First-principles data

formula & space group & system & functional & remark & result & experimental value \\
\hline
AgSbSeS & R3m & - & r²SCAN and r²SCAN+rVV10 & - & highest LO frequency of the IR-active modes 249 cm⁻¹ & - \\
La$_2$Y$_3$Si$_4$ & P2$_1$/c & - & DFT-r2SCAN & - & electric field gradient V$_{zz}$ at La 9.78 ×10²¹ V/m²; La-site field-gradient asymmetry parameter 0.30; absolute value of the nuclear quadrupole coupling constant of lanthanum 48.7 MHz; La NQR frequency ν$_{NQR}$ (highest line) 10.3 MHz & - \\
Bi(IO$_3$)$_3$ & P2$_1$/c & - & DFT-r2SCAN & - & average electron effective mass 0.79 m_0 & - \\
CsNa2WBr8 (cesium sodium tungsten bromide) & P-1, #2 & - & r²SCAN+U+rVV10 & - & E_above_hull 111 meV atom⁻¹; mass per unit volume 4.01 g cm⁻³ & - \\
TaON(100) covered by Ca$_3$VN$_3$(100) & - & - & r²SCAN+rVV10 with HSE06 band edges & - & E$_v$(Ca$_3$VN$_3$) - E$_v$(TaON) 2.07 eV; E$_c$(Ca$_3$VN$_3$) - E$_c$(TaON) 0.899 eV & - \\
RbI(100)/BeO(10$\bar{1}$0) & - & - & r²SCAN+rVV10 & - & ideal work of separation 0.270 J/m2; minimum interfacial distance 3.01 Å; dipole-induced potential shift at the interface -0.176 eV & - \\
ScMgPdGa & F-43m & - & DFT-r2SCAN & - & volume-specific absorption cross-section σ$_{abs}$/V of a small sphere in H₂O (400–700 nm) 24 μm²/μm³; volume-specific absorption cross-section σ$_{abs}$/V of a small sphere in H₂O (700–1350 nm) 5.2 μm²/μm³ & - \\
BaYB$_{12}$ & P4/mmm & - & DFT-r2SCAN & - & compression modulus 166 GPa & - \\
LiLa2ReO6 & P21/c & (010) surface, ending in O over O & DFT-r2SCAN & - & outward relaxation of surface O atoms relative to the slab center -0.23 Å & - \\
LaCu$_2$Ge$_2$ & I4/mmm & (103) surface & DFT-r2SCAN & - & molecular NH$_3$ adsorption energy (DFT, r2SCAN) -0.83 eV & - \\
Zn$_2$Cr$_2$O$_7$ & Cm & - & r²SCAN+U shifted to the HSE06 gap & - & calculated absorption onset energy minus bandgap 0.18 eV; direct optical absorption onset E$_{onset}$ at 10 μm⁻¹ 3.08 eV; α at 589 nm (direct transitions only) 0.00 per μm; ideal solar cell efficiency for a 0.5 μm thick absorber with direct absorption only 16.2 % & - \\
AlH$_3$ & Pnnm & at T = 300 K & DFT-r2SCAN & - & cutoff frequency for 50% of the phonon heat transport in 100 nm grains 125 cm⁻¹; cutoff frequency for 90% of the phonon heat transport in 100 nm grains 253 cm⁻¹ & - \\
Hf$_2$Pt$_2$GaBi & Cm & - & DFT-PBEsol & - & cell volume per atom 20.6 Å^3/atom & - \\
Sc4Pd3Sn & R-3m & - & DFT-r2SCAN & - & shear modulus 31.3 GPa; modulus of elasticity 85.6 GPa; Poisson's ratio ν 0.37; mass per unit volume 6.75 g cm⁻³; inverse volume compressibility 108 GPa; elastic anisotropy (universal index) 0.42 & - \\
Cu$_2$HfSSe$_2$ & C2/m & - & DFT-r2SCAN & - & formation enthalpy -0.92 eV/atom & - \\
delafossite CuInO$_2$ & R$\bar{3}$m & shear strain of +2.4% between the [0001] and [1$\bar{1}$00] directions & PBE0 & - & softest optical mode frequency at q = 0 (negative if unstable) 125.4 cm⁻¹ & - \\
Zn$_5$In & C2/m & - & DFT-r2SCAN & - & reflectivity for light of wavelength 450 nm 80 %; reflectivity for light of wavelength 550 nm 76 %; reflectivity for light of wavelength 633 nm 75 %; reflectivity for light of wavelength 650 nm 74 % & - \\
P2/c YTaO4(001) on P63mc ZnO(11-20) & - & - & r²SCAN+rVV10 & - & ideal work of separation 2.05 J/m2; minimum interfacial distance 1.93 Å; dipole-induced potential shift at the interface 1.04 eV & - \\
Hf6FePt2 & Amm2 & - & DFT-r2SCAN & - & free-carrier plasma energy without interband screening 2.44 eV; smallest eigenvalue of the unscreened plasma frequency tensor 1.60 eV; lowest plasmon excitation energy 15.32 eV; negative of the ratio of the real to the imaginary part of the permittivity at 633 nm 0.03; fraction of incident sunlight absorbed by an opaque specimen 40 %; T$_{vis}$ of a 10 nm film 24 % & - \\
K$_2$MnCr$_2$Se$_6$ & C2/m & - & r²SCAN+rVV10 & - & K 3p orbital occupancy per atom 6.0; centroid of the occupied K 3p PDOS (E$_{VBM}$ = 0) -14.37 eV; Mn 3d orbital occupancy per atom 5.3; centroid of the occupied Mn 3d PDOS (E$_{VBM}$ = 0) -3.60 eV; Cr 3d orbital occupancy per atom 4.7; centroid of the occupied Cr 3d PDOS (E$_{VBM}$ = 0) -2.18 eV & - \\
CaMgGe & P$\bar{6}$2m & - & HSE06 + spin-orbit coupling & - & intrinsic a-axis thermopower at room temperature -242 uV/K; intrinsic a-axis thermopower at 600 K -72 uV/K; intrinsic a-axis thermopower at 900 K -54 uV/K; undoped thermopower at room temperature with ∇T along c -129 uV/K; undoped thermopower at 600 K with ∇T along c -141 uV/K; undoped thermopower at 900 K with ∇T along c -146 uV/K & - \\
Cd3PCl3 & Pnma & - & r²SCAN+rVV10 shifted to the HSE06 gap & - & direct optical absorption onset E$_{onset}$ at 1 μm⁻¹ 3.18 eV; calculated absorption onset energy minus bandgap 0.34 eV; direct optical absorption onset E$_{onset}$ at 10 μm⁻¹ 4.05 eV; α at 589 nm (direct transitions only) 0.00 per μm; ideal solar cell efficiency for a 0.5 μm thick absorber with direct absorption only 2.9 % & - \\
SrZnO2 & Pnma & - & r²SCAN, of the electrons alone, at long wavelengths & - & optical index n 1.969; Δn 0.049 & - \\
RbFeF$_3$ & Cmmm & - & r²SCAN+U & - & AFM ordering temperature (T$_N$) 100 K; mean-field ordering temperature 141 K; Θ$_{CW}$ -151 K; spin-wave bandwidth 18 meV; maximum magnon velocity v$_{max}$ 6.8 km/s & RbFeF3 (Pm-3m): Néel temperature = 102 K (Mossbauer spectroscopy), Curie-Weiss temperature = -88 K \\
C$_6$H$_{18}$Cr$_2$N$_{12}$ & R$\bar{3}$ & -0.8% axial strain in the [1$\bar{1}$00] direction & rVV10 & - & calculated energy gap 1.91 eV & - \\
hexagonal BN(0001) contacted by TaRu(110) & - & - & r²SCAN+rVV10 with HSE06 band edges & this method failed a lab check: a barrier's change between two metals on one substrate & electron injection barrier 2.10 eV; hole injection barrier 3.42 eV & - \\
Ca3(PO4)2 & R-3m & - & r²SCAN with HSE06 band edges & - & p-type pinning level above the valence band edge 1.55 eV; n-type doping limit below the CBM 3.05 eV & - \\
NbW$_2$C$_2$ & R$\bar{3}$m & - & the bands' velocities (r²SCAN, with PBEsol's spin-orbit correction) & - & unscreened plasma frequency (r2SCAN, spin-orbit corrected where applicable) 5.62 eV & - \\
Li$_4$MnFe$_3$(BO$_3$)$_4$ & P1 & - & r²SCAN+U shifted to the HSE06 gap & - & direct optical absorption onset E$_{onset}$ at 1 μm⁻¹ 3.83 eV; calculated absorption onset energy minus bandgap 0.22 eV; direct optical absorption onset E$_{onset}$ at 10 μm⁻¹ 6.18 eV; α at 589 nm (direct transitions only) 0.00 per μm; ideal solar cell efficiency for a 0.5 μm thick absorber with direct absorption only 0.2 % & - \\
tetragonal Ba$_2$CoSi$_2$O$_7$ & - & (001) surface, 2 Ba termination above 2 O, from the bulk band edges & r²SCAN+U & - & surface electron affinity -1.76 eV & - \\
Sc$_2$IrO$_6$ & P4$_2$/mnm & at T = 600 K & DFT-r2SCAN & - & lattice contribution to the thermal conductivity parallel to a 6.1 W/mK; LTC along the b-axis 6.1 W/mK; κ$_L$,c 6.5 W/mK & - \\
NdZnB$_5$O$_{10}$ & P2$_1$/c & - & DFT-r2SCAN & - & O 2p orbital occupancy per atom 4.9; centroid of the occupied O 2p PDOS (E$_{VBM}$ = 0) -3.04 eV & - \\